Crystal; Space group; Theory; Unit cell volume (hexagonal axes) [Å³]; Number of formula units Z
LuNaO2; R3m, no. 160; PET-OMAD-S (machine-learned potential); 156.4; 3